## SnScSbS<sub>5</sub> (P6<sub>3</sub>mc)
r²SCAN+rVV10 results
formation energy: -0.78 eV/atom

## CsTlO2 (R3m)
SOGGA results
formation energy: -0.98 eV/atom